Simulation summary

HSE06+D3 gives a free-standing 2D crystal of HfSHBr (#160) (2L) (remark: doubtful: the result may have an error that comes from the set-up or the analysis) a mean electron effective mass of 2.29 m_e. r2SCAN+rVV10 and r2SCAN gives InPSe2S2 (#5) a strongest infrared line of 541 cm-1, a strongest infrared line's intensity of 423 km/mol, a total infrared intensity of 1754 km/mol and a highest polar longitudinal frequency of 563 cm-1.